Computed values

Calculations on SrCaRuH6 (F-43m) with WC yield a cell volume V of 397.6 Å³ and a number of formula units Z of 4. With r²SCAN+rVV10, we obtain for δ-strontium metasilicate a cell volume V (Z = 6) of 418.5 Å³. Calculations on VHfCN (I41md) with PBEsol yield a cell volume V (Z = 4) of 165.6 Å³ and a volume per atom of 10.35 Å³. Calculations on K3Sb (P63/mmc) with r2SCAN yield a cell volume V of 344.1 Å³ and a number of atoms in the cell of 8. With MACE-MPA-0 (machine-learned potential), we obtain for BaAg2SiS3Se (Cmm2) a cell volume V of 777.1 Å³ and a number of formula units Z of 4. With PET-MAD-S 1.6 (machine-learned potential), we obtain for D022 vanadium trialuminide a cell volume V of 115.2 Å³ and a number of atoms in the cell of 8. Calculations on ScTi2Al7 (Cmmm) with r2SCAN yield a cell volume V of 324.8 Å³ and a number of atoms in the cell of 20. Calculations on YLuS3 (Cmcm) with PBEsol yield a cell volume V of 424.9 Å³ and a number of formula units Z of 4. With r2SCAN, we obtain for Fe2AlB2 MAB phase a cell volume V of 90.60 Å³, a number of formula units Z of 2 and a volume per atom of 9.060 Å³. Calculations on Sr2NbTiO6 (P4/mmm) with PET-OMat-S (machine-learned potential) yield a cell volume V of 130.2 Å³, a number of formula units Z of 1 and a volume per atom of 13.02 Å³. Calculations on Si3H (P-3m1) with rev-vdW-DF2 yield a cell volume V (8 atoms) of 144.8 Å³. With PBEsol, we obtain for Ni3Cu2 (R-3m) a cell volume V (hexagonal axes, 15 atoms) of 160.7 Å³ and a volume per atom of 10.71 Å³. Calculations on Ti4Ge2SnPb (P2/m) with MACE-MPA-0 (machine-learned potential) yield a cell volume V (8 atoms) of 153.7 Å³. Calculations on InAlTeS2 (Cm) with PET-OMat-S+D3(BJ) (machine-learned potential) yield a cell volume V (Z = 4) of 502.8 Å³. Calculations on Sr2CuVO6 (Fm-3m) with r2SCAN yield a cell volume V (Z = 4) of 453.2 Å³ and a volume per atom of 11.33 Å³. With r2SCAN, we obtain for PrSn2 (Cmmm) a cell volume V of 332.5 Å³ and a number of formula units Z of 4. With SevenNet-l3i5 (machine-learned potential), we obtain for HfZr2TiO8 (C2/m) a cell volume V of 300.1 Å³ and a number of formula units Z of 2. Calculations on YTaFe4 (F-43m) with r2SCAN yield a cell volume V (Z = 4) of 359.5 Å³ and a volume per atom of 14.98 Å³. With r2SCAN, we obtain for K2AsOF5 (I4mm) a cell volume V (18 atoms) of 274.4 Å³. Calculations on ScMo2B6 (P6/mmm) with SevenNet-l3i5 (machine-learned potential) yield a cell volume V (18 atoms) of 162.9 Å³. Calculations on orthorhombic cadmium orthostannate with HSE06 yield a cell volume V of 177.2 Å³ and a number of formula units Z of 2. With r2SCAN, we obtain for Lu5YCu4 (P4/m) a cell volume V (10 atoms) of 217.8 Å³. With PBE, we obtain for fcc palladium a cell volume V (4 atoms) of 61.14 Å³. With r²SCAN+D4, we obtain for AlAsCl8 (F-43m) a cell volume V (Z = 4) of 1165 Å³ and a volume per atom of 29.13 Å³. With r²SCAN+D3(BJ), we obtain for arsenic sulfoiodide (P21/m) a cell volume V (Z = 2) of 176.7 Å³. Calculations on ZrSn2N4 (R3m) with LDA yield a cell volume V (hexagonal axes) of 545.2 Å³ and a number of formula units Z of 6. Calculations on Y2Co12Ni5 (C2/m) with r2SCAN yield a cell volume V (38 atoms) of 475.4 Å³. With r2SCAN, we obtain for ScZr (P-6m2) a cell volume V of 47.92 Å³ and a number of atoms in the cell of 2. Calculations on Hf2CrZn (P4/mmm) with HSE06 yield a cell volume V of 70.44 Å³, a number of formula units Z of 1 and a volume per atom of 17.61 Å³. Calculations on Hf3TaAl2C2 (P3m1) with PET-MAD-S 1.6 (machine-learned potential) yield a cell volume V (Z = 1) of 126.4 Å³ and a volume per atom of 15.80 Å³. With PBEsol, we obtain for RbKLu2P2O (I4mm) a cell volume V (Z = 2) of 338.0 Å³. With r2SCAN, we obtain for yttrium chromate(V) (I41/amd) a cell volume V of 318.1 Å³ and a number of formula units Z of 4.